{"formula": "monoclinic zirconium nitride Zr₅N₆", "sg": "C2/m, monoclinic", "case": "neutral zirconium vacancy (V(Zr)), Wyckoff position 2a at (0, 0, 0), Zr-rich limit", "xc": "DFT-r2SCAN", "formation energy [eV]": 4.2}
{"formula": "orthorhombic silver copper tin antimonide Ag₁₁CuSn₃Sb", "sg": "Pmm2, orthorhombic", "case": "neutral silver interstitial (Agᵢ), supercell size: 32 atoms, reference: pure elements", "xc": "DFT-r2SCAN", "formation energy [eV]": 1.4}
{"formula": "tetragonal NbSi₄C₅", "sg": "I4̄m2, tetragonal", "case": "neutral carbon vacancy (V(C)) (site 2 of 3), supercell size: 50 atoms, reference: pure elements", "xc": "DFT-r2SCAN", "remark": "doubtful: the cells may differ in a second way, such as a distortion that only some of them made, so their differences needn't come from the stated change", "formation energy [eV]": 4.4}
{"formula": "orthorhombic Fe-Ni-Pt compound Fe₃Ni₃Pt₂", "sg": "Pmmm, orthorhombic", "case": "neutral nickel vacancy (V(Ni)), Ni-rich conditions", "xc": "DFT-r2SCAN", "formation energy [eV]": 1.6}
{"formula": "CaAg6Al6", "sg": "C2/m", "case": "neutral Ca-on-Ag antisite (site 1 of 3), 26-atom cell, from the pure elements", "xc": "DFT-PBEsol", "formation energy [eV]": -0.9}
{"formula": "B-ditantalum pentoxide", "case": "neutral tantalum vacancy (V(Ta)), Ta-rich conditions", "xc": "DFT-r2SCAN", "formation energy [eV]": 14.8}
{"formula": "Mg3Pt2Au", "sg": "P4/mmm", "case": "neutral Au vacancy, 54-atom cell, from the pure elements", "xc": "PET-OMat-S (machine-learned potential)", "formation energy [eV]": 1.2}
{"formula": "tetragonal Cs₂BrClF₂", "sg": "I4mm, tetragonal", "case": "neutral bromine vacancy (V(Br)), supercell size: 30 atoms, reference: pure elements", "xc": "DFT-PBEsol", "formation energy [eV]": 1.4}
{"formula": "In5Al3Sb8", "sg": "Pm", "case": "neutral In vacancy (site 3 of 5), 32-atom cell, from the pure elements", "xc": "PET-OMAD-S (machine-learned potential)", "formation energy [eV]": 2.2}
{"formula": "trigonal hafnium molybdate", "sg": "P3̄1c, trigonal", "case": "neutral oxygen vacancy (V(O)), O-rich chemical potentials, position 12i, (x, y, z) = (0.05, 0.36, 0.8)", "xc": "r2SCAN+rVV10", "formation energy [eV]": 4.6}
{"formula": "monoclinic La-Ag-Sn compound La₂Ag₂Sn₃", "sg": "P2₁/m, monoclinic", "case": "neutral tin vacancy (V(Sn)) (6-fold site), supercell size: 28 atoms, reference: pure elements", "xc": "DFT-PBEsol", "formation energy [eV]": 2.3}
{"formula": "orthorhombic Ga₃AlP₂As₂", "sg": "Cmm2, orthorhombic", "case": "neutral gallium on the arsenic site (Ga(As)), supercell size: 32 atoms, reference: pure elements", "xc": "mBEEF", "remark": "doubtful: it includes the strain energy of another functional's geometry", "formation energy [eV]": 3.0}
{"formula": "full-Heusler Co₂VGa", "case": "neutral vanadium vacancy (Vac(V)), V-rich conditions", "xc": "DFT-r2SCAN", "remark": "ends as Co on V's site beside a vacancy of Co", "formation energy [eV]": 2.5}
{"formula": "tetragonal Mo-Ni-Al compound MoNi₆Al", "sg": "P4/mmm, tetragonal", "case": "neutral molybdenum vacancy (V(Mo)), supercell size: 32 atoms, reference: pure elements", "xc": "MACE-MPA-0 (machine-learned potential)", "formation energy [eV]": 1.4}
{"formula": "monoclinic Ti-Ta-W compound Ti₅Ta₅W₂", "sg": "C2/m, monoclinic", "case": "neutral tungsten on the tantalum site (W(Ta)) (site 3 of 3), supercell size: 36 atoms, reference: pure elements", "xc": "vdW-DF3-opt1", "remark": "doubtful: it includes the strain energy of another functional's geometry", "formation energy [eV]": -0.2}
{"formula": "monoclinic magnesium cadmium telluride MgCd₂Te₃", "sg": "Cc, monoclinic", "case": "neutral tellurium vacancy (V(Te)), Te-rich conditions", "xc": "r2SCANh", "formation energy [eV]": 3.2}
{"formula": "cubic barium magnesium uranium oxide Ba₂MgUO₆", "sg": "Fm3̄m, cubic", "case": "neutral barium vacancy (V(Ba)), Ba-rich conditions", "xc": "DFT-r2SCAN", "formation energy [eV]": 9.3}
{"formula": "hexagonal Au-Cu-In compound AuCu₆In", "sg": "P6̄m2, hexagonal", "case": "neutral copper vacancy (V(Cu)) (site 1 of 2), supercell size: 24 atoms, reference: pure elements", "xc": "SCAN+rVV10", "remark": "doubtful: it includes the strain energy of another functional's geometry", "formation energy [eV]": 0.8}
{"formula": "triclinic mercury zinc selenide HgZn₅Se₆", "sg": "P1, triclinic", "case": "neutral mercury on the zinc site (Hg(Zn)) (site 1 of 5), supercell size: 24 atoms, reference: pure elements", "xc": "DFT-PBEsol", "formation energy [eV]": 1.0}
{"formula": "rhombohedral scandium titanium nitride ScTi₂N₂", "sg": "R3̄m, rhombohedral", "case": "neutral nitrogen vacancy (V(N)), N-rich conditions", "xc": "DFT-r2SCAN", "formation energy [eV]": 4.6}
{"formula": "columbite-type nickel(II) niobate", "case": "neutral oxygen vacancy (V(O)), Wyckoff 8d, x = 0.08, y = 0.12, z = 0.91, oxygen-rich growth", "xc": "r2SCAN+U", "formation energy [eV]": 5.9}
{"formula": "monoclinic Mg₃Y₂Si₃N₈", "sg": "Pm, monoclinic", "case": "neutral yttrium interstitial (Yᵢ), supercell size: 32 atoms, reference: pure elements", "xc": "DFT-PBEsol", "formation energy [eV]": 2.4}
{"formula": "rhombohedral La-Rh-Zn compound La₃Rh₇Zn₂", "sg": "R3̄m, rhombohedral", "case": "neutral rhodium vacancy (V(Rh)), Wyckoff position 18h (0.17, 0.83, 0.25), in the Rh-rich limit", "xc": "DFT-r2SCAN", "formation energy [eV]": 1.9}
{"formula": "trigonal Mg-Rh-Zn-Ga compound MgRh₂ZnGa₂", "sg": "P3̄m1, trigonal", "case": "neutral zinc on the magnesium site (Zn(Mg)), supercell size: 36 atoms, reference: pure elements", "xc": "DFT-r2SCAN", "formation energy [eV]": 0.7}
{"formula": "UNi2P2", "sg": "I4/mmm", "case": "neutral P vacancy, 25-atom cell, from the pure elements", "xc": "DFT-PBEsol", "formation energy [eV]": 2.6}
{"formula": "CeCuAl", "sg": "P-62m", "case": "neutral Cu vacancy (next to 3 Al and 6 Ce), 27-atom cell, from the pure elements", "xc": "MACE-MPA-0 (machine-learned potential)", "formation energy [eV]": 0.8}
{"formula": "Ta2Nb2MoSe10", "sg": "R3m", "case": "neutral Se vacancy (site 2 of 10), 45-atom cell, from the pure elements", "xc": "HSE06+D3(BJ)", "remark": "doubtful: it includes the strain energy of another functional's geometry", "formation energy [eV]": 2.8}
{"formula": "tetragonal Pd-Au-In compound Pd₃Au₁₂In", "sg": "P4/mmm, tetragonal", "case": "neutral palladium vacancy (V(Pd)) (site 2 of 2), supercell size: 32 atoms, reference: pure elements", "xc": "MS1", "remark": "doubtful: it includes the strain energy of another functional's geometry", "formation energy [eV]": 0.8}
{"formula": "monoclinic Sc₆Sb₂As₃Te", "sg": "C2/m, monoclinic", "case": "neutral scandium vacancy (V(Sc)) (next to 3 As, 1 Sb and 2 Te), supercell size: 36 atoms, reference: pure elements", "xc": "DFT-PBEsol", "formation energy [eV]": 3.3}
{"formula": "orthorhombic palladium nickel boride PdNi₃B₂", "sg": "Fmm2, orthorhombic", "case": "neutral palladium vacancy (V(Pd)), supercell size: 36 atoms, reference: pure elements", "xc": "DFT-HSE06", "remark": "doubtful: it includes the strain energy of another functional's geometry", "formation energy [eV]": 1.3}
{"formula": "BaZnGe", "sg": "P63/mmc", "case": "neutral Zn vacancy, Zn-rich", "xc": "DFT-r2SCAN", "formation energy [eV]": 1.3}
{"formula": "trigonal InGa₅As₄Sb₂", "sg": "P3m1, trigonal", "case": "neutral gallium vacancy (V(Ga)) (site 2 of 5), supercell size: 36 atoms, reference: pure elements", "xc": "DFT (LDA)", "remark": "doubtful: it includes the strain energy of another functional's geometry", "formation energy [eV]": 2.1}